| Compound | Space group | System | Functional | Long-wavelength refractive index from DMFT |
|---|---|---|---|---|
| Fe2WO5 | Cc | double counting: following, bands: pbesol, kelvin: 600, wavelength: 633 | PBEsol+DMFT at 600 K with no U on the anions, paramagnetic, at long wavelengths | 2.43 |